Calculated properties

We ran r2SCAN+SOC on an Al atom occupying a Si lattice site in cobalt silicide (Co3Si2) [P-3m1, no. 164] (1 in 12) and found that its energy of substitution is 0.9 eV.